First-principles data

C15 EuPt₂ was studied in r²SCAN, where its N_5d(E_F) of Eu in states/(eV·Eu atom) equals 0.36, its N_4f(E_F) of Eu in states/(eV·Eu atom) equals 0.97 and its N_5d(E_F) of Pt in states/(eV·Pt atom) equals 0.60.

Within r2SCAN+rVV10, Cr(110) on Ru-terminated caesium chloride-structured RuSi(111) is found to have a work of separation (WoS) of 4.03 J m-2, a work of adhesion (capped at twice the metal surface energy) of 4.03 J m-2, a contact angle θ of 73 deg and an interface spacing of 1.95 Å.

Within r²SCAN, La₈Mg₂In (#12) is found to have a reflectivity at 450 nm of 65 %, a reflectivity at 550 nm of 67 %, a reflectivity at 633 nm of 67 % and a reflectivity at 650 nm of 67 %.

In the lab, CaTiO3 (orthorhombic perovskite, Pnma) shows a smallest direct gap of 3.5 eV (Gamma-Gamma, approximate). tetragonal calcium titanate was studied in HSE, where its calculated direct band gap equals 3.86 eV.

MgNiO2 (I41/amd) (temperature: 300) was studied in r2SCAN+U, where its Γ_4ph/Γ_total of heat-carrying phonons at 300 K (r2SCAN+U, BTE) equals 6.2 % and its phonon mean free path at 50% cumulative lattice thermal conductivity at 300 K (BTE, r2SCAN+U) equals 405.0 nm.

Within r²SCAN, hafnium indium carbide MAX phase (0001) (outermost layer In, subsurface Hf) is found to have a work function of 4.13 eV.

When GaAsO4 (hexagonal, P3121) is measured, the density is 4.2 g/cm³ (calculated from X-ray cell). Within r²SCAN, GaAsO₄ (gallium arsenate) (#109) is found to have a ΔE_hull of 54 meV per atom, an E_coh of 4.44 eV per atom and a theoretical density of 6.05 g/cm^3.

CaLa2MgIr (P4/mmm) was studied in r²SCAN, where its average volume per atom equals 33.3 Å³ per atom.

Within r2SCAN with HSE06 band edges, a native fluorine interstitial (Fᵢ) in La(CN₂)F (#63) is found to have a number of unpaired electrons (q = 0) of 1 and a number of unpaired electrons (q = -1) of 0.00.

MgRu4Sn6 (I-42m) was studied in r²SCAN (remark: metallic, and in good metals electrons carry most of the heat), where its ratio of bulk to shear moduli (K/G) equals 2.47, its longitudinal wave velocity equals 4.76 km/s, its v_t equals 2.44 km/s, its average sound speed v_avg equals 2.73 km/s, its characteristic Debye temperature Θ equals 296 K and its amorphous limit of the lattice thermal conductivity equals 0.71 W m-1 K-1.

MgYNO (#26) was studied in HSE, where its heat of formation equals -2.21 eV per atom.

LaCoN3 (P-1) was studied in r²SCAN, where its mean La Bader volume equals 19.6 Å^3, its mean Co Bader volume equals 11.8 Å^3 and its mean N Bader volume equals 12.2 Å^3.

Within LDA, ClF (P21/c) (remark: doubtful: it relaxed to a cell whose proportions differ from the given one's by over 8%) is found to have a lowest optical phonon frequency at Γ (imaginary shown as negative) of 49.29 cm⁻¹.

C₃H₃CsN₂O₃S (#14) was studied in r2SCAN+rVV10, where its CBM effective mass equals 3.50 m0.

Within r2SCAN+rVV10, C12H11ClN2O (P21) is found to have a m_n* at 3° to the bc-plane normal of 16 m0 and an electron effective mass along the b axis of 43 m0.

Within r2SCAN+DMFT at 600 K with U = 6 eV, J = 0.3 eV and a fixed double counting, Mn₅Ga₃ (#65) (u: 6.0, j: 0.3, double counting: fixed, bands: r2scan, kelvin: 600, wavelength: 5000) is found to have a band gap in the paramagnetic state (DMFT optics) of 0.0 eV, a 5000 nm optical reflectivity within DMFT of 88 %, an α(5000 nm) from DMFT of 35.6 per μm, a DMFT optical spectral weight below 0.5 eV relative to band theory of 81 %, a DMFT solar absorptance of a flat metal surface of 41.5 % and a DMFT luminous transmittance of a 10 nm thick metallic film of 27 %.

Within r²SCAN, YBO₃ (yttrium borate) (#63) is found to have an α_a (300 K) of 8.8 ppm/K, a coefficient of linear thermal expansion (CLTE) parallel to b at 300 K of 7.9 ppm/K and a linear thermal expansion coefficient along the c axis at 300 K of 3.4 ppm/K.

Within r2SCAN+U, CuZnAuO₄ (#74) is found to have a zz component of the Cu electric-field-gradient tensor in its principal axis system of -14.9 ×10²¹ V/m², a η of the EFG at Cu of 0.15, an unsigned quadrupole coupling constant (QCC) of Cu of 79.4 MHz, a highest Cu NQR frequency of 39.8 MHz, a zz component of the Zn electric-field-gradient tensor in its principal axis system of 1.57 ×10²¹ V/m² and a η of the EFG at Zn of 0.42.

Within r2SCAN+rVV10, Rb2NdTbS4 (P2/m) (remark: 4f levels left out) is found to have a ΔE_hull of 4 meV per atom and a theoretical density of 4.45 g/cm^3.

Within HSE, Cr₅FeIr₂N₂ (#139) is found to have a magnetic moment per atom of 2.17 μ_B/atom.

CsNaPH (#156) (pressure: 2 GPa) was studied in r2SCAN+D4, where its lowest optical phonon frequency at Γ (imaginary shown as negative) equals 104.2 cm⁻¹, its mean electronic dielectric constant ε_∞ equals 4.343 and its static refractive index n(0) averaged over directions equals 2.084.

Within r2SCAN+rVV10, tetragonal Sn(110) deposited on tetragonal LaOBr(001) (remark: this method failed a lab check: work of separation) is found to have a work of interfacial separation of 0.33 J m-2.

Within G₀W₀@PBE, CsTa₃O₆(SeO₃)₂ (#164) (geometry: r2SCAN) is found to have a calculated E_g of 4.52 eV.

Ag₂CdSiSe₃S (#8) was studied in r2SCAN+rVV10, where its calculated direct band gap equals 1.03 eV.

TiPdIrAu (#119) was studied in GGA-PBEsol, where its C13 equals 193.4 GPa, its C33 equals 331.5 GPa, its C44 equals 127.5 GPa, its free-carrier plasma energy averaged over all directions equals 4.401 eV, its free-carrier plasma energy in the ab plane equals 3.875 eV and its c-axis Drude plasma frequency equals 5.299 eV.

Mg₂Cu₂Al (#71) was studied in r²SCAN, where its interband imaginary permittivity ε″ at 0.5 eV equals 80, its interband imaginary permittivity ε″ at 0.75 eV equals 67, its interband imaginary permittivity ε″ at 1 eV equals 35, its interband imaginary permittivity ε″ at 1.25 eV equals 21, its interband imaginary permittivity ε″ at 1.5 eV equals 16 and its interband imaginary permittivity ε″ at 2 eV equals 13.

The silver interstitial (Agᵢ) in beta-silicon nitride (#176) (in the growth limit that most favours this defect) was studied in r2SCAN with HSE06 band edges, where its ΔE_f(q = +1) with the Fermi energy at the VBM equals 0.27 eV, its ΔE_f(q = 0) with the Fermi energy at the VBM equals 4.72 eV, its ΔE_f(q = -1) with the Fermi energy at the VBM equals 9.37 eV, its ΔE_f(q = -2) with the Fermi energy at the VBM equals 15.48 eV and its ΔE_f(q = -3) with the Fermi energy at the VBM equals 21.31 eV.

the P impurity in Cu at T = 450 K was studied in r²SCAN, where its grain boundary segregation free energy equals -0.901 eV, its solute segregation energy at the strongest trapping site equals -1.05 eV and its volume increase per atom of solute in solid solution equals 1.30 Å^3.

Within r2SCAN+rVV10, Cu₂Be₁₃Te₁₄ (112̄0) (#160) is found to have a surface ionization energy of 4.37 eV.

Ba₂HfTaO₆ (#225) was studied in r²SCAN, where its rigidity modulus equals 99 GPa and its modulus of elasticity in tension equals 252 GPa.

V2Co2Pt (P4/mbm) was studied in r²SCAN, where its rigidity modulus equals 117 GPa, its modulus of elasticity in tension equals 301 GPa, its Poisson's ratio (μ) equals 0.29, its theoretical density equals 11.3 g/cm^3, its hydrostatic bulk modulus equals 236 GPa and its A_U equals 0.03.

B2 FeCo (#221) was studied in r²SCAN, where its rigidity modulus equals 119 GPa and its modulus of elasticity in tension equals 297 GPa.